LDA run on HfTiN in No. 156 (remark: doubtful: it includes the strain energy of another functional's geometry) finished: formation energy per atom = -1.52 eV per atom
r²SCAN+U+rVV10 run on Tl2MoI4Cl2 in No. 2 finished: hole effective mass along a direction 17° from [110] = 0.77 m_e, hole effective mass along a direction 17° from [1−10] = 2.5 m_e, valence-band hole effective mass at an angle of 16° to the reciprocal axis c* = 9.8 m_e
r²SCAN run on Y4SiN3 in P63/mmc finished: reflectance (λ = 450 nm) = 30 %, reflectance (λ = 550 nm) = 35 %, reflectance (λ = 633 nm) = 44 %, reflectance (λ = 650 nm) = 46 %
r²SCAN+rVV10 run on Co2FeAl(110) on an AgI(110) substrate (remark: this method failed a lab check: work of separation) finished: work of separation per unit area = 1.15 J/m^2
r²SCAN run on Nb4Rh5Bi5 in I-4 finished: VB1–VB2 splitting = 0.08 eV
r²SCAN with HSE06 band edges run on YGG in No. 230, gallium antisite on the yttrium site (remark: further charges may be stable) finished: emission FWHM at 300 K for electron capture in charge state +1 = 0.66 eV
r²SCAN run on Sc4TiGe2Nb2N10 in No. 164 finished: ρ = 5.46 g cm⁻³, formation energy with respect to competing phases = 73 meV atom⁻¹, cohesive energy Ec = 6.12 eV per atom, DOS at the Fermi level = 0.24 per eV per atom
r²SCAN run on Sr2RhSn8 in No. 123 finished: Rh–Sn nearest-neighbor distance = 2.81 angstrom, closest Sn–Sn contact distance = 2.98 angstrom, Sr–Sn nearest-neighbor distance = 3.37 angstrom
r²SCAN+rVV10 run on KU2Se6 in Pnma finished: ρ = 6.30 g cm⁻³, formation energy with respect to competing phases = 53 meV atom⁻¹, cohesive energy Ec = 4.55 eV per atom
r²SCAN run on PtIn6Ge2O9 in No. 225 finished: calculated band-gap energy = 1.97 eV
r²SCAN+rVV10 run on Ge4TeSe3 in No. 160 finished: Ge–Se nearest-neighbor distance = 2.61 angstrom, Ge–Te nearest-neighbor distance = 2.81 angstrom
PBEsol+DMFT run on FeCo2Sn in P4/mmm finished: largest persistent d-electron local moment in the paramagnet = 2.541 μ_B, highest instantaneous on-site magnetic moment of the d electrons = 2.735 μ_B